First-principles data

r²SCAN predicts that C15 CaAl2 has a unit cell volume (Z = 8) of 509.4 Å³.
PET-OMat-S (machine-learned potential) gives SrCaNi2O4 (I4/mmm, no. 139) a cell volume of 205.3 Å³ and a number of formula units Z of 2.
PET-MAD-S 1.6 (machine-learned potential) gives Y3Ga7 (Cmmm) a cell volume of 408.3 Å³ and a number of formula units Z of 2.
r²SCAN predicts that NiAg3In2 (P-3m1) has a cell volume (6 atoms) of 104.3 Å³.
CAM-B3LYP gives Zn4O3S (I-42m, no. 121) a unit cell volume of 218.4 Å³, a number of atoms in the cell of 16 and a volume per atom of 13.65 Å³.
r²SCAN predicts that TmBe2Ge2 (I4/mmm, no. 139) has a unit cell volume of 153.6 Å³ and a number of formula units Z of 2.
GFN1-xTB (tight binding) gives zinc-blende InP (F-43m) a unit cell volume of 213.3 Å³, a number of formula units Z of 4 and a volume per atom of 26.66 Å³.
r²SCAN gives Ni2ZnSn4 (C2/m, no. 12) a cell volume V (14 atoms) of 272.0 Å³ and a volume per atom of 19.43 Å³.